Calculated properties

monoclinic TaCsI6 (11-1) surface (space group #15) | the study of adsorption in HSE06 (starting from r2SCAN+rVV10's structures) | adsorption energy of CO by HSE06 -0.06 eV